First-principles data

Task: estimate the r2SCAN+rVV10 result for P4/nmm SnO(001) on Fm-3m Rb2S(110).
Answer: work of separation W_sep 0.241 J/m², minimum atom–atom distance between film and substrate 3.54 Å and dipole-induced potential shift at the interface 0.892 eV

Task: estimate the r2SCAN+rVV10 result for a Fm3̄m ThN(100)/I4/mmm Ca₄Bi₂O(001) stack (remark: this method failed a lab check: work of separation).
Answer: work of separation W_sep 0.882 J/m²

Q: What does r2SCAN+rVV10 give for Fm-3m GeTe(111) on Fm-3m Mg2Sn(111)?
A: The work of separation W_sep is 0.87 J/m², the minimum atom–atom distance between film and substrate is 2.62 Å and the dipole-induced potential shift at the interface is 1.32 eV.

Q: What does r2SCAN+rVV10 give for Fm-3m CoSi2(110) on F-43m AlP(110) (remark: this method failed a lab check: work of separation)?
A: The work of separation W_sep is 2.21 J/m².

Task: estimate the r2SCAN+rVV10 result for an I4̄2d MgSiAs₂(101)/Cmcm Sr₂Ta₂O₇(010) stack.
Answer: work of separation W_sep 0.85 J/m², minimum atom–atom distance between film and substrate 1.98 Å and dipole-induced potential shift at the interface 0.70 eV

Q: What does r2SCAN+rVV10 give for a Pnma Ca₂Si(011)/Cc Cu₂GeS₃(010) stack?
A: The work of separation W_sep is 1.71 J/m², the minimum atom–atom distance between film and substrate is 2.31 Å and the dipole-induced potential shift at the interface is -2.06 eV.

Task: estimate the r2SCAN+rVV10 result for an I4₁/amd ZrSiO₄(100)/P6₃/mmc MnTe(101̄0) stack.
Answer: work of separation W_sep 0.38 J/m², minimum atom–atom distance between film and substrate 2.07 Å and dipole-induced potential shift at the interface -0.62 eV

Q: What does r2SCAN+rVV10 give for C2/m As2Te3(100) on Ima2 Ca2Al2O5(110)?
A: The work of separation W_sep is 0.31 J/m², the minimum atom–atom distance between film and substrate is 2.71 Å and the dipole-induced potential shift at the interface is 0.10 eV.

Task: estimate the r2SCAN+rVV10 result for a Fdd2 PtF₄(010)/Fm3̄m BaS(100) stack.
Answer: work of separation W_sep 2.09 J/m², minimum atom–atom distance between film and substrate 2.41 Å and dipole-induced potential shift at the interface 5.27 eV

Task: estimate the r2SCAN+rVV10 result for a Fd3̄m LuIr₂(100)/I4/mmm Sr₂TiO₄(001) stack (remark: this method failed a lab check: work of separation).
Answer: work of separation W_sep 1.87 J/m²

Task: estimate the r2SCAN+rVV10 result for a Pnma YF₃(101)/Fm3̄m HgF₂(111) stack.
Answer: work of separation W_sep 0.908 J/m², minimum atom–atom distance between film and substrate 2.20 Å and dipole-induced potential shift at the interface 0.326 eV

Q: What does r2SCAN+rVV10 give for Os(0001)/corundum-structured Al₂O₃(112̄0) (remark: this method failed a lab check: a work of adhesion's change between two substrates)?
A: The work of separation W_sep is 1.62 J/m², the adhesion work (no more than twice the surface energy of the metal) is 1.62 J/m² and the θc is 124 °.

Q: What does r2SCAN+rVV10 give for a Fm3̄m Mg₂Si(110)/Fm3̄m PbTe(100) stack?
A: The work of separation W_sep is 0.737 J/m², the minimum atom–atom distance between film and substrate is 2.61 Å and the dipole-induced potential shift at the interface is -0.0224 eV.

Q: What does r2SCAN+rVV10 give for P63/mmc Dy(0001) on P6/mmm TaB2(0001)?
A: The work of separation W_sep is 4.55 J/m², the minimum atom–atom distance between film and substrate is 2.59 Å and the contact potential difference Φ(film) − Φ(substrate) is -2.91 eV.

Q: What does r2SCAN+rVV10 give for a Fm3̄m Ag(111)/P3̄m1 MgI₂(0001) stack, coincidence cell 2 (remark: this method failed a lab check: work of separation)?
A: The work of separation W_sep is 0.346 J/m².

Q: What does r2SCAN+rVV10 give for P63/mmc BN(0001) on P-3m1 Pr2O2S(0001)?
A: The work of separation W_sep is 0.522 J/m², the minimum atom–atom distance between film and substrate is 1.52 Å and the dipole-induced potential shift at the interface is 0.872 eV.

Task: estimate the r2SCAN+rVV10 result for a Pnma GeSe(001)/P4̄m2 Ga₂AsP(100) [zincblende (110)] stack.
Answer: work of separation W_sep 0.62 J/m², minimum atom–atom distance between film and substrate 2.43 Å and dipole-induced potential shift at the interface -0.49 eV

Task: estimate the r2SCAN+rVV10 result for Pm-3m NdZn(100) on Pmc21 AlInN2(010) [wurtzite (10-10)] (remark: this method failed a lab check: work of separation).
Answer: work of separation W_sep 2.60 J/m²

Task: estimate the r2SCAN+rVV10 result for a Pm3̄m TbZn(110)/Fm3̄m Ac(111) stack.
Answer: work of separation W_sep 1.76 J/m², minimum atom–atom distance between film and substrate 3.20 Å and contact potential difference Φ(film) − Φ(substrate) 0.541 eV

Task: estimate the r2SCAN+rVV10 result for a P3̄m1 Cs₂PtC₂(112̄0)/Pnma Ca₂Sn(100) stack.
Answer: work of separation W_sep 0.77 J/m², minimum atom–atom distance between film and substrate 2.58 Å and dipole-induced potential shift at the interface -1.20 eV

Task: estimate the r2SCAN+rVV10 result for a R3̄m B(011̄2)/R3̄c Al₂O₃(011̄2) stack.
Answer: work of separation W_sep 2.75 J/m², minimum atom–atom distance between film and substrate 1.48 Å and dipole-induced potential shift at the interface 2.04 eV

Q: What does r2SCAN+rVV10 give for Pm-3m YbHg(110) on Fm-3m TiN(100)?
A: The work of separation W_sep is 1.48 J/m², the minimum atom–atom distance between film and substrate is 2.42 Å and the contact potential difference Φ(film) − Φ(substrate) is 0.613 eV.

Task: estimate the r2SCAN+rVV10 result for V(110)/SrF₂(110) (remark: this method failed a lab check: a work of adhesion's change between two substrates).
Answer: work of separation W_sep 0.82 J/m², adhesion work (no more than twice the surface energy of the metal) 0.82 J/m² and θc 136 °

Q: What does r2SCAN+rVV10 give for F-43m GaP(110) on R-3 Y6WO12(10-11), fit 2?
A: The work of separation W_sep is 1.03 J/m², the minimum atom–atom distance between film and substrate is 1.85 Å and the dipole-induced potential shift at the interface is 1.15 eV.